According to r2SCAN+rVV10 with HSE06 band edges, a film of tetragonal HfSiO4(100) on tetragonal NbO2(100) has a VBO (HfSiO4 − NbO2) of -3.63 eV and a CBO (HfSiO4 − NbO2) of 2.14 eV. According to PBEsol, Ag3Pt13 [Amm2, no. 38] has an electronic density of states near the Fermi level (within about 0.4 eV) of 1.219 states/eV per atom. According to HSE06, ordered AgGaTe0.5Se1.5 [C2, no. 5] has a computed band-gap energy of 1.37 eV. At the r²SCAN level, La2O5PtRa [P4/mbm, no. 127] shows a CBM effective mass of 0.82 m_e.